First-principles data

tetragonal Cd₂HgS₂Te in I4̄m2, No. 119 by AK13 → hole mass (harmonic mean over directions) 0.374 m_e
tetragonal Sr₃Al₂O₆ in I4/mmm, No. 139, under biaxial strain of +1.2% in the (100) plane by DFT-PBEsol → hole mass (harmonic mean over directions) 1.061 m_e, energy relative to the unstrained cell 1.960 meV/atom, mean in-plane stress, positive in tension 2.058 GPa